an optimally tuned hybrid (PBE-based, with a spin-orbit correction) predicts that cubic double perovskite strontium aluminum tantalate has a computed direct–fundamental bandgap difference (optimally tuned hybrid functional) of 0.00 eV.
an optimally tuned hybrid (PBE-based) gives beta-aluminum titanate a computed direct–fundamental bandgap difference (optimally tuned hybrid functional) of 0.26 eV, a tuned short-range exact-exchange mixing parameter of 28.7 % and a Wannier spread Ω of the orbital used for tuning of 0.98 Å².
an optimally tuned hybrid (PBE-based, with a spin-orbit correction) gives Al2GaP3 (#9) a computed direct–fundamental bandgap difference (optimally tuned hybrid functional) of 0.37 eV.
an optimally tuned hybrid (PBE-based) predicts that SrNdInO4 (I4mm) (remark: 4f levels left out) has a computed direct–fundamental bandgap difference (optimally tuned hybrid functional) of 0.73 eV, a tuned short-range exact-exchange mixing parameter of 22.8 % and a Wannier spread Ω of the orbital used for tuning of 1.75 Å².